MgTe (F-43m) by Boltzmann equation in r2SCAN+rVV10 → κL anisotropy (max/min) at room temperature from the r²SCAN phonon BTE 1.00, minimum over directions of the lattice thermal conductivity κl at room temperature from r2SCAN Boltzmann transport 15.24 W/mK, mean phonon Γ/ω (r2SCAN+vdW, 300 K) 0.8 %, directionally averaged lattice thermal conductivity κL at room temperature from the r2SCAN phonon BTE 15.24 W/mK